Calculated properties

When CsCmS4 (P4/nbm) is calculated with r2SCAN+rVV10, the unit-cell volume (12 atoms) is 311.5 Å³.

When F6 Fe1 Pd1 Rb1 (Pnma) is calculated with r2SCAN+U, the unit-cell volume is 560.5 Å³, the number of atoms in the cell is 36 and the volume per atom is 15.57 Å³.

When Ag1 K1 S4 Sb2 (C2) is calculated with DFT (r2SCAN), the unit-cell volume is 441.4 Å³ and the number of formula units Z is 2.

When Ba1 Cu4 Sb2 (Cmmm) is calculated with DFT-PBEsol, the unit-cell volume (Z = 2) is 284.1 Å³.

We ran DFT (r2SCAN) on Ge1 Pd2 Si1 (Pmc21) and found that its unit-cell volume is 123.7 Å³ and its number of formula units Z is 2.

When Cr1 Cs1 F6 Mn1 (Imma) is calculated with r2SCAN+U, the unit-cell volume (Z = 4) is 585.7 Å³.

When ZrRuSi2 (Pmc21) is calculated with PET-MAD-S 1.6 (machine-learned potential), the unit-cell volume is 126.3 Å³ and the number of atoms in the cell is 8.

When Ba3 Cu2 O5 (Immm) is calculated with DFT (r2SCAN), the unit-cell volume is 324.9 Å³ and the number of atoms in the cell is 20.

When Hf1 N1 Ti1 Zr2 (P4/mmm) is calculated with DFT (r2SCAN), the unit-cell volume is 90.30 Å³ and the number of atoms in the cell is 5.

We ran DFT (r2SCAN) on Y2Pd2O5 (P42/m) and found that its unit-cell volume is 224.1 Å³ and its number of atoms in the cell is 18.

When NaOCN (R3m) is calculated with DFT (r2SCAN), the unit-cell volume (hexagonal axes, Z = 3) is 165.8 Å³ and the volume per atom is 13.82 Å³.

When rutile-type zirconia is calculated with PET-OMat-S+D3(BJ) (machine-learned potential), the unit-cell volume is 77.34 Å³ and the number of formula units Z is 2.